Calculations on NbWMo2 (F-43m) with DFT-HSE06 yield a unit cell volume (Z = 4) of 256.1 Å³ and a volume per atom of 16.01 Å³.